Calculated properties

* Mn12 Ti1 (P-4m2, No. 115): r2SCAN cell volume V 388.2 Å³, number of formula units Z 2